Calculated properties

r2SCAN meta-GGA gives Eu$_{2}$KSi$_{4}$O$_{10}$F in No. 14 an electrons per atom (filled shells, K 3p) of 6.0, a band centre from the valence band top (filled shells, K 3p) of -16.23 eV, an electrons per atom (filled shells, Eu 5d) of 0.7, a band centre from the valence band top (filled shells, Eu 5d) of -7.05 eV, an electrons per atom (filled shells, Eu 4f) of 7.0 and a band centre from the valence band top (filled shells, Eu 4f) of -0.15 eV.

r2SCAN meta-GGA predicts that Ga$_{4}$Co$_{9}$La in No. 140 has an electrons per atom (filled shells, Ga 4s) of 1.3, a band centre from the Fermi level (filled shells, Ga 4s) of -7.24 eV, an electrons per atom (filled shells, Ga 4p) of 2.6 and a band centre from the Fermi level (filled shells, Ga 4p) of -3.66 eV.

r2SCAN+U predicts that VPbO$_{3}$ in No. 99 has an electrons per atom (filled shells, O 2p) of 4.9 and a band centre from the valence band top (filled shells, O 2p) of -3.93 eV.

r2SCAN+rVV10 predicts that MoO2(TeO3) in P21/c has an electrons per atom (filled shells, Mo 4d) of 3.4, a band centre from the valence band top (filled shells, Mo 4d) of -4.19 eV, an electrons per atom (filled shells, Te 5s) of 1.4, a band centre from the valence band top (filled shells, Te 5s) of -7.81 eV, an electrons per atom (filled shells, Te 5p) of 1.7 and a band centre from the valence band top (filled shells, Te 5p) of -4.54 eV.

r2SCAN+rVV10 predicts that SnAsN in No. 14 has an electrons per atom (filled shells, Sn 5s) of 1.6, a band centre from the Fermi level (filled shells, Sn 5s) of -6.82 eV, an electrons per atom (filled shells, Sn 5p) of 2.0, a band centre from the Fermi level (filled shells, Sn 5p) of -3.83 eV, an electrons per atom (filled shells, As 4s) of 1.7 and a band centre from the Fermi level (filled shells, As 4s) of -10.50 eV.

r2SCAN meta-GGA predicts that MgSrPH in No. 166 has an electrons per atom (filled shells, P 3p) of 5.0, a band centre from the valence band top (filled shells, P 3p) of -1.42 eV, an electrons per atom (filled shells, H 1s) of 1.7 and a band centre from the valence band top (filled shells, H 1s) of -2.34 eV.

r2SCAN+rVV10 predicts that Ba2SrAs in R3m has an electrons per atom (filled shells, Ba 5p) of 6.0, a band centre from the Fermi level (filled shells, Ba 5p) of -13.97 eV, an electrons per atom (filled shells, As 4s) of 1.8, a band centre from the Fermi level (filled shells, As 4s) of -9.47 eV, an electrons per atom (filled shells, As 4p) of 5.0 and a band centre from the Fermi level (filled shells, As 4p) of -1.57 eV.

r2SCAN+U predicts that UHg$_{2}$CsI$_{6}$ in No. 148 has an electrons per atom (filled shells, Cs 5p) of 6.0, a band centre from the valence band top (filled shells, Cs 5p) of -7.66 eV, an electrons per atom (filled shells, Hg 5d) of 10, a band centre from the valence band top (filled shells, Hg 5d) of -4.09 eV, an electrons per atom (filled shells, U 6d) of 2.7 and an electrons per atom (filled shells, U 5f) of 2.8.